Calculated properties

- Mg6In2N (Fm-3m), (111) surface, 15.3 Å film: DFT-r2SCAN workfunction 3.95 eV
- Sc2PtCuGa4 (Amm2), (102) surface, ending in Sc over 2 Ga: DFT-r2SCAN workfunction 3.79 eV
- SrAu₄Al₈Si(100) surface (No. 99), Au₂Al₄Si-terminated, with SrAu₂Al₄ beneath: DFT-r2SCAN workfunction 4.62 eV
- AgCu2, (11-20) film, about 8 Å thick ({211} on the underlying cubic axes): DFT-HSE06 workfunction 4.25 eV
- Ta₅Ge₃(112) surface (No. 140), Ge-terminated, with 2 Ta beneath: DFT-r2SCAN workfunction 4.41 eV
- TiNb5Ir2 (P-4m2), (100) surface, ending in Nb over TiNbIr: DFT-r2SCAN workfunction 3.74 eV
- LaYNi₂P₂(011̄2) surface (No. 164), Ni-terminated, with P beneath: DFT-r2SCAN workfunction 3.25 eV
- SnTe₅, (100)-oriented slab, with a thickness of about 11 Å: SOGGA workfunction 4.89 eV
- Sc3PN (Cmcm), (130) surface, ending in P over Sc: DFT-r2SCAN workfunction 3.16 eV
- Eu₂Cu(SO₄)₂(TeO₃)₂(001) surface (No. 2), terminated by a half-occupied layer of Cu, with O beneath: DFT-r2SCAN workfunction 6.58 eV
- nickel digermanide(110) surface (No. 64), Ge-terminated, with Ni beneath: DFT-r2SCAN workfunction 4.69 eV
- TaPt₈(001) surface (No. 139), 5.9 Å thin film: DFT-PBEsol workfunction 5.42 eV
- CaTi2MoN4 (P63/mmc), (10-10) surface: DFT-r2SCAN workfunction 2.95 eV
- Mo₃Zn(211) surface (No. 223): DFT-r2SCAN workfunction 4.21 eV
- tantalum nickel sulfide(021) surface (No. 63), S-terminated, with S, Ta, Ni and S beneath: r²SCAN+rVV10 workfunction 5.49 eV
- CuGeO3, neutral Cu vacancy in a sheet, 30-atom cell: GAM (remark: not the ground state; doubtful) workfunction 6.84 eV
- Nb₂OsB₂(212) surface (No. 128): DFT-r2SCAN workfunction 4.34 eV
- Hf₃Se₄(123̄1) surface (No. 176): DFT-r2SCAN workfunction 4.16 eV
- BaPtPdAl₂(110) surface (No. 67), 6.7 Å thin film: DFT-HSE06 workfunction 3.29 eV
- Hf₂CoAl₈(112) surface (No. 123), spin-unpolarized: DFT-r2SCAN workfunction 4.31 eV
- Hf₂Zr₂C₃(001) surface (No. 2), 16.8 Å thin film: DFT-HSE06 workfunction 3.17 eV
- Ti3VS6 (R-3), (11-20) surface: DFT-r2SCAN workfunction 5.12 eV
- V2Ni13 (P-1), (100) surface, 8.5 Å film: DFT-PBEsol workfunction 4.76 eV
- La5FeAg2 (Pbam), (010) surface, 12.2 Å film: DFT-HSE06 workfunction 3.03 eV